DFT results

| Formula | Functional | Hole effective mass in the Fröhlich model [mₑ] | Electron Fröhlich mass [mₑ] |
|---|---|---|---|
| orthorhombic magnesium tin nitride | r2SCAN meta-GGA | 1.3 | 0.19 |